{"formula": "NbNiAs", "sg": "Pnma", "case": "(001) surface, 3.6 Å film", "xc": "PBEsol+DMFT", "electronic heat capacity coefficient γ [mJ/(mol K²)]": 12.606}
{"formula": "MgPdCuZn", "sg": "F-43m", "xc": "r2SCAN", "energy above hull [meV/atom]": 54, "cohesive energy [eV/atom]": 3.16, "states at Fermi level [per eV per atom]": 0.31, "unenhanced Sommerfeld coefficient [mJ/(mol K²)]": 2.88, "density [g/cm³]": 7.58}
{"formula": "YNi2Ga", "sg": "R-3m", "xc": "PBEsol+DMFT", "electronic heat capacity coefficient γ [mJ/(mol K²)]": 6.640}
{"formula": "Ca2Ga3Al5", "sg": "Ibam", "xc": "r2SCAN", "energy above hull [meV/atom]": 21, "cohesive energy [eV/atom]": 3.41, "states at Fermi level [per eV per atom]": 0.22, "unenhanced Sommerfeld coefficient [mJ/(mol K²)]": 5.2, "density [g/cm³]": 3.48}
{"formula": "SnSi9", "sg": "I-4", "xc": "PBEsol", "lowest optical phonon at the zone centre (negative if imaginary) [cm⁻¹]": 120.1, "mean linear thermal expansion coefficient at 300 K [10⁻⁶/K]": 2.466, "mean Grüneisen parameter at 300 K": 0.398, "heat capacity at constant pressure at 300 K [J/(mol K)]": 205.2, "entropy at 298.15 K [J/(mol K)]": 219.1}
{"formula": "melt-quenched amorphous IWO (In:W = 91:9)", "xc": "r2SCAN+rVV10", "remark": "a learned potential made the glass", "vibrational entropy at 300 K [k_B per atom]": 2.71, "zero-point energy [meV/atom]": 61.7}
{"formula": "CrAl7", "sg": "Fm-3m", "experiment": "CrAl7 (orthorhombic): density = 3.027 g/cm³ (X-ray)", "xc": "r2SCAN", "energy above hull [meV/atom]": 43, "cohesive energy [eV/atom]": 3.64, "states at Fermi level [per eV per atom]": 0.39, "unenhanced Sommerfeld coefficient [mJ/(mol K²)]": 7.44, "density [g/cm³]": 3.21}
{"formula": "Zr2CrWTa4C8", "sg": "P-1", "case": "-1.5% biaxial strain in the (001) plane", "xc": "PBEsol+DMFT", "electronic heat capacity coefficient γ [mJ/(mol K²)]": 31.98}
{"formula": "RuIr3", "sg": "P4/mmm", "xc": "PBEsol+DMFT", "electronic heat capacity coefficient γ [mJ/(mol K²)]": 8.992}
{"formula": "Y3MoC3", "sg": "Cmcm", "xc": "r2SCAN", "energy above hull [meV/atom]": 0.0, "cohesive energy [eV/atom]": 6.29, "states at Fermi level [per eV per atom]": 0.34, "unenhanced Sommerfeld coefficient [mJ/(mol K²)]": 5.60, "density [g/cm³]": 5.50}
{"formula": "Fe2Rh4ZnGa", "sg": "P4/mmm", "xc": "r2SCAN", "energy above hull [meV/atom]": 0.0, "cohesive energy [eV/atom]": 4.94, "states at Fermi level [per eV per atom]": 0.10, "unenhanced Sommerfeld coefficient [mJ/(mol K²)]": 1.92, "density [g/cm³]": 10.27}
{"formula": "a-Fe-B-Ti (26 at.% B and 12 at.% Ti, balance Fe)", "xc": "r2SCAN", "remark": "a learned potential made the glass", "vibrational entropy at 300 K [k_B per atom]": 2.83, "zero-point energy [meV/atom]": 53.1}
{"formula": "TiCu2Ir", "sg": "Fm-3m", "xc": "PBEsol+DMFT", "electronic heat capacity coefficient γ [mJ/(mol K²)]": 19.012}
{"formula": "AgIn2 alloyed with Pb at 4 of 16 In positions", "xc": "r2SCAN", "volume change on forming from the elements [%]": -2.96, "heat of formation [eV/atom]": -0.0168, "energy above competing phases [eV/atom]": 0.022}
{"formula": "TiRu2Pt", "sg": "P4/mmm", "xc": "PBEsol+DMFT", "electronic heat capacity coefficient γ [mJ/(mol K²)]": 11.988}
{"formula": "Mg2PtAuSb2", "sg": "P-4m2", "xc": "r2SCAN", "mean linear thermal expansion coefficient at 300 K [10⁻⁶/K]": 12.29, "mean Grüneisen parameter at 300 K": 1.839, "heat capacity at constant pressure at 300 K [J/(mol K)]": 146.46, "entropy at 298.15 K [J/(mol K)]": 222.78}
{"formula": "CrMnNi14", "sg": "P4/mmm", "xc": "r2SCAN", "energy above hull [meV/atom]": 29, "cohesive energy [eV/atom]": 4.51, "states at Fermi level [per eV per atom]": 1.28, "unenhanced Sommerfeld coefficient [mJ/(mol K²)]": 48.3, "density [g/cm³]": 8.87}
{"formula": "YAlO3", "sg": "Pnma", "xc": "r2SCAN", "vibrational entropy (50 K) [J/(mol K)]": 2.5, "vibrational entropy (100 K) [J/(mol K)]": 13.5, "vibrational entropy (200 K) [J/(mol K)]": 45.0, "vibrational entropy (298 K) [J/(mol K)]": 76.5, "vibrational entropy (600 K) [J/(mol K)]": 149.0, "vibrational entropy (1000 K) [J/(mol K)]": 209.0}
{"formula": "TaPt2B", "sg": "P-3m1", "xc": "PET-MAD, harmonic, on a structure that the potential relaxed and DFT didn't", "ratio of the lowest phonon gap's upper edge to its lower (1 if there is no gap) by a learned potential": 1.85, "zero-point energy by a learned potential [meV per atom]": 43.9, "vibrational entropy at 298 K by a learned potential [J/(mol K)]": 122.8}
{"formula": "V3Pd2", "sg": "I4/mmm", "xc": "PBEsol+DMFT", "electronic heat capacity coefficient γ [mJ/(mol K²)]": 13.960}
{"formula": "Ti3VN4", "sg": "Pm-3m", "xc": "r2SCAN", "energy above hull [meV/atom]": 1, "cohesive energy [eV/atom]": 6.53, "states at Fermi level [per eV per atom]": 0.29, "unenhanced Sommerfeld coefficient [mJ/(mol K²)]": 5.52, "density [g/cm³]": 5.54}
{"formula": "Sc7Zr2", "sg": "Cmcm", "xc": "r2SCAN", "energy above hull [meV/atom]": 16, "cohesive energy [eV/atom]": 4.39, "states at Fermi level [per eV per atom]": 1.05, "unenhanced Sommerfeld coefficient [mJ/(mol K²)]": 22.23, "density [g/cm³]": 3.76}
{"formula": "Ta4ZnSi", "sg": "I422", "xc": "r2SCAN", "energy above hull [meV/atom]": 12, "cohesive energy [eV/atom]": 6.69, "states at Fermi level [per eV per atom]": 0.52, "unenhanced Sommerfeld coefficient [mJ/(mol K²)]": 7.38, "density [g/cm³]": 13.93, "formation energy with spin-orbit coupling [eV/atom]": -0.367}
{"formula": "MgRh2In", "sg": "Fm-3m", "case": "on the lattice of MgNi2In", "xc": "PBEsol+DMFT", "electronic heat capacity coefficient γ [mJ/(mol K²)]": 3.120}